Na5SnP3 (space group P21/c) | DFT (r2SCAN) | heat capacity Cv at 50 K 64.8 J/(mol K) | heat capacity Cv at 100 K 142.2 J/(mol K) | heat capacity Cv at 200 K 196.2 J/(mol K) | heat capacity Cv at 298 K 210.6 J/(mol K) | heat capacity Cv at 600 K 221.4 J/(mol K) | heat capacity Cv at 1000 K 223.2 J/(mol K)
MnZrS3 (space group P21/m) | DFT (r2SCAN) | heat capacity Cv at 50 K 22.0 J/(mol K) | heat capacity Cv at 100 K 63.0 J/(mol K) | heat capacity Cv at 200 K 101.5 J/(mol K) | heat capacity Cv at 298 K 113.0 J/(mol K) | heat capacity Cv at 600 K 121.5 J/(mol K) | heat capacity Cv at 1000 K 123.5 J/(mol K)
La2Zr2O7 (lanthanum zirconate) (space group C2/m) | DFT (r2SCAN) | heat capacity Cv at 50 K 45 J/(mol K) | heat capacity Cv at 100 K 109 J/(mol K) | heat capacity Cv at 200 K 185 J/(mol K) | heat capacity Cv at 298 K 222 J/(mol K) | heat capacity Cv at 600 K 258 J/(mol K) | heat capacity Cv at 1000 K 268 J/(mol K)
Rb3Li2GaMo4O16 (space group I-42d) | DFT (r2SCAN) | heat capacity Cv at 50 K 156 J/(mol K) | heat capacity Cv at 100 K 273 J/(mol K) | heat capacity Cv at 200 K 413 J/(mol K) | heat capacity Cv at 298 K 491 J/(mol K) | heat capacity Cv at 600 K 590 J/(mol K) | heat capacity Cv at 1000 K 627 J/(mol K)
γ-PdCl2 (space group P21/c) | r²SCAN+rVV10 | heat capacity Cv at 50 K 21.0 J/(mol K) | heat capacity Cv at 100 K 41.7 J/(mol K) | heat capacity Cv at 200 K 61.8 J/(mol K) | heat capacity Cv at 298 K 68.4 J/(mol K) | heat capacity Cv at 600 K 73.2 J/(mol K) | heat capacity Cv at 1000 K 74.1 J/(mol K); vs experiment: PdCl2 (phase not stated): heat capacity 75.3 J/(mol K) (298.15 K)
Ba2Co(SeO3)2Cl2 (space group Pnnm) | r²SCAN+U | heat capacity Cv at 50 K 81 J/(mol K) | heat capacity Cv at 100 K 161 J/(mol K) | heat capacity Cv at 200 K 233 J/(mol K) | heat capacity Cv at 298 K 268 J/(mol K) | heat capacity Cv at 600 K 306 J/(mol K) | heat capacity Cv at 1000 K 317 J/(mol K)
In2(N2H6)F8·2H2O (space group P-1) | r²SCAN+rVV10 | heat capacity Cv at 50 K 65 J/(mol K) | heat capacity Cv at 100 K 151 J/(mol K) | heat capacity Cv at 200 K 264 J/(mol K) | heat capacity Cv at 298 K 324 J/(mol K) | heat capacity Cv at 600 K 422 J/(mol K) | heat capacity Cv at 1000 K 492 J/(mol K)
Sn3TeSe8 (space group R-3m) | r²SCAN+rVV10 | heat capacity Cv at 50 K 119 J/(mol K) | heat capacity Cv at 100 K 221 J/(mol K) | heat capacity Cv at 200 K 276 J/(mol K) | heat capacity Cv at 298 K 288 J/(mol K) | heat capacity Cv at 600 K 296 J/(mol K) | heat capacity Cv at 1000 K 299 J/(mol K)
KCu2VS4 (space group Ama2) | DFT (r2SCAN) | heat capacity Cv at 50 K 57.6 J/(mol K) | heat capacity Cv at 100 K 107.2 J/(mol K) | heat capacity Cv at 200 K 159.2 J/(mol K) | heat capacity Cv at 298 K 178.4 J/(mol K) | heat capacity Cv at 600 K 193.6 J/(mol K) | heat capacity Cv at 1000 K 197.6 J/(mol K)
Ti4NbC4 (space group I4/m) | DFT (r2SCAN) | heat capacity Cv at 50 K 10.8 J/(mol K) | heat capacity Cv at 100 K 47.7 J/(mol K) | heat capacity Cv at 200 K 117.9 J/(mol K) | heat capacity Cv at 298 K 160.2 J/(mol K) | heat capacity Cv at 600 K 204.3 J/(mol K) | heat capacity Cv at 1000 K 216.9 J/(mol K)
orthorhombic Gd2TiO5 | DFT (r2SCAN) | heat capacity Cv at 50 K 25.6 J/(mol K) | heat capacity Cv at 100 K 67.2 J/(mol K) | heat capacity Cv at 200 K 126.4 J/(mol K) | heat capacity Cv at 298 K 156.0 J/(mol K) | heat capacity Cv at 600 K 186.4 J/(mol K) | heat capacity Cv at 1000 K 194.4 J/(mol K)
rock-salt zinc(II) oxide (ZnO) | DFT (r2SCAN) | heat capacity Cv at 50 K 6.4 J/(mol K) | heat capacity Cv at 100 K 20.4 J/(mol K) | heat capacity Cv at 200 K 36.2 J/(mol K) | heat capacity Cv at 298 K 42.6 J/(mol K) | heat capacity Cv at 600 K 47.8 J/(mol K) | heat capacity Cv at 1000 K 49.2 J/(mol K); vs experiment: ZnO (hexagonal, P63mc): heat capacity 40.2 J/(mol K) (single crystal)
Ta2Co (space group I4/mcm) | DFT (r2SCAN) | heat capacity Cv at 50 K 22.8 J/(mol K) | heat capacity Cv at 100 K 49.8 J/(mol K) | heat capacity Cv at 200 K 66.6 J/(mol K) | heat capacity Cv at 298 K 70.8 J/(mol K) | heat capacity Cv at 600 K 73.8 J/(mol K) | heat capacity Cv at 1000 K 74.4 J/(mol K)
nadorite (PbSbO2Cl) | DFT (r2SCAN) | heat capacity Cv at 50 K 40.0 J/(mol K) | heat capacity Cv at 100 K 69.0 J/(mol K) | heat capacity Cv at 200 K 97.5 J/(mol K) | heat capacity Cv at 298 K 109.5 J/(mol K) | heat capacity Cv at 600 K 120.5 J/(mol K) | heat capacity Cv at 1000 K 123.0 J/(mol K)
KRuO4 (potassium perruthenate) (space group I41/a) | DFT (r2SCAN) | heat capacity Cv at 50 K 40.2 J/(mol K) | heat capacity Cv at 100 K 73.8 J/(mol K) | heat capacity Cv at 200 K 103.2 J/(mol K) | heat capacity Cv at 298 K 117.6 J/(mol K) | heat capacity Cv at 600 K 138.0 J/(mol K) | heat capacity Cv at 1000 K 145.2 J/(mol K)
AgGe2As3 (space group Cc) | DFT (r2SCAN) | heat capacity Cv at 50 K 50.4 J/(mol K) | heat capacity Cv at 100 K 97.2 J/(mol K) | heat capacity Cv at 200 K 132.0 J/(mol K) | heat capacity Cv at 298 K 141.0 J/(mol K) | heat capacity Cv at 600 K 147.6 J/(mol K) | heat capacity Cv at 1000 K 148.8 J/(mol K)